DFT results

Formula	Symmetry	Method	Volume of the conventional unit cell (Z = 2) [Å³]	Volume per atom [Å³]
F4 Sn1	I4/mmm, no. 139	r²SCAN	130.8	13.08